Computed values

1. BLiN2Na2 (No. 139): r2SCAN unit-cell volume (12 atoms) 159.7 Å³, volume per atom 13.31 Å³
2. TaTe5 (No. 63): r2SCAN cell volume (24 atoms) 807.1 Å³, volume per atom 33.63 Å³
3. ZrTaMo3 (Fmm2): r2SCAN cell volume 342.6 Å³, number of formula units Z 4, volume per atom 17.13 Å³
4. K2Ni3Si5O14 (P-1): PBE+U unit-cell volume (24 atoms) 290.9 Å³
5. WGeSi (I4mm): TPSS unit cell volume 84.78 Å³, number of atoms in the cell 6
6. Ba2CuIO2 (No. 166): r2SCAN unit cell volume (hexagonal axes) 501.0 Å³, number of atoms in the cell 18
7. Fr2CuMnCl6 (I4/mmm): r2SCAN+U+rVV10 unit cell volume 529.2 Å³, number of atoms in the cell 20
8. BaBiISr (No. 160): HISS unit-cell volume (hexagonal axes) 530.5 Å³, number of atoms in the cell 12, volume per atom 44.21 Å³
9. CdPd6V3Zn2 (No. 65): SevenNet-0 (machine-learned potential) conventional cell volume 364.0 Å³, number of formula units Z 2
10. AlB2-type tungsten diboride (No. 191): r2SCAN unit cell volume (Z = 1) 26.23 Å³, volume per atom 8.743 Å³
11. N2ThY (No. 166): PBE unit cell volume (hexagonal axes, Z = 3) 193.4 Å³
12. AlCuPt2 (No. 65): r2SCAN volume of the unit cell 110.4 Å³, number of atoms in the cell 8, volume per atom 13.80 Å³